Calculated properties

crystal; symmetry; system; method; tensile surface stress averaged over directions [N/m]
CoInTiS₃; P2₁/m, No. 11; (102̄)-oriented surface, outermost layer S (out of TiS), subsurface Ti (out of TiS) and InS; r2SCAN meta-GGA; 0.3
CrMnAs; P4/nmm; (001) surface, ending in Mn over As; r2SCAN meta-GGA; 0.9